First-principles data

Within DFT-r2SCAN, Nb2C [P-3m1, no. 164] is found to have a net moment of 0.00 μB/formula unit.
Within r2SCAN+rVV10, RbPdNp2Se4 [Cmcm, no. 63] is found to have a net moment of 7.17 μB/formula unit.
Na2V2As2O [I4/mmm, no. 139] was studied in DFT-r2SCAN, where its net moment equals 0.00 μB/formula unit.
Within r2SCAN+U+rVV10, NaAgMnI4 [I-4, no. 82] is found to have a net moment of 5.00 μB/formula unit.
Within WC, Sr2TiRuO6 [Fm-3m, no. 225] (remark: doubtful: the run may have ended in a false, metastable or unconverged electronic or spin state) is found to have a net moment of 0.00 μB/formula unit.
Within DFT-r2SCAN, CoNiPt6 [Fm-3m] is found to have a net moment of 4.90 μB/formula unit.
Within DFT-r2SCAN, Ba6ZrS8 [Fm-3m] is found to have a net moment of 0.00 μB/formula unit.
Within DFT-r2SCAN, LuSc2Hf6 [Cm, no. 8] is found to have a net moment of 0.00 μB/formula unit.
Within DFT-PBE, FeS [Fm-3m, no. 225] (remark: not the ground state) is found to have a net moment of 3.41 μB/formula unit.
ZrCrNi4Te6 [Pm, no. 6] was studied in r2SCAN+rVV10 (remark: doubtful; another spin order may be lower), where its net moment equals 0.51 μB/formula unit.
Mg4AsCl5 [C2/m] was studied in r2SCAN+rVV10, where its net moment equals 0.00 μB/formula unit.
Within DFT-r2SCAN, L12 Mn3Ge [Pm-3m, no. 221] is found to have a net moment of 0.00 μB/formula unit.
Y5CoGe3 [P6_3/mcm, no. 193] was studied in DFT-r2SCAN, where its net moment equals 0.20 μB/formula unit.
Bi2PdO4 [P4/ncc, no. 130] was studied in DFT-PBEsol, where its net moment equals 0.00 μB/formula unit.
Within DFT-HSE06, Sr2Si3O8 [P-1, no. 2] is found to have a net moment of 0.00 μB/formula unit.
Within r2SCAN+rVV10, AlCrO2Cl2 [Pmm2, no. 25] (remark: other calculations of this phase find no net moment) is found to have a net moment of 3.0 μB/formula unit.
CuFeF6 [P2/c, no. 13] was studied in DFT-r2SCAN, where its net moment equals 0.00 μB/formula unit.
Within DFT-r2SCAN, CrAuPd6 [P4/mmm, no. 123] (remark: not the ground state) is found to have a net moment of 3.13 μB/formula unit.
Within DFT-r2SCAN, ThAl2Si2 [P-3m1, no. 164] is found to have a net moment of 0.00 μB/formula unit.
Within DFT-r2SCAN, K3Cr4S8 [R-3m, no. 166] is found to have a net moment of 11.00 μB/formula unit.
Within r2SCAN+rVV10, Y5SiBi2 [Pnma] is found to have a net moment of 0.98 μB/formula unit.
Within MS1, TiFeO3 [R3c, no. 161] is found to have a net moment of 0.00 μB/formula unit.
Within DFT-r2SCAN, K2AgNbS4 [Fddd] is found to have a net moment of 0.00 μB/formula unit.
Within r2SCAN+rVV10, Cd(OH)Cl [P6_3mc, no. 186] is found to have a net moment of 0.00 μB/formula unit.
Within r2SCAN+rVV10, Co3In3P4 [P2_1, no. 4] is found to have a net moment of 0.00 μB/formula unit.
MnFeAl [P4/nmm, no. 129] was studied in DFT-PBEsol (remark: other calculations of this phase find no net moment), where its net moment equals 1.77 μB/formula unit.
Within r2SCAN+D4, WTeSe [P-3m1] is found to have a net moment of 0.00 μB/formula unit.
MnPt [P4/mmm, no. 123] was studied in revPBE+D3 (remark: in its own antiferromagnetic order), where its net moment equals 0.00 μB/formula unit.
Within optB88-vdW, Ti3PbO [Pm-3m, no. 221] (remark: another spin order may be lower) is found to have a net moment of 2.28 μB/formula unit.
Within DFT-HSE06, Co3Al4 [I4/mmm, no. 139] (remark: another spin order may be lower) is found to have a net moment of 3.87 μB/formula unit.
Within DFT-r2SCAN, CsBe2GeAs3 [Ama2, no. 40] is found to have a net moment of 0.00 μB/formula unit.
Within r2SCAN+rVV10, TaNbSe [P4/nmm, no. 129] is found to have a net moment of 0.00 μB/formula unit.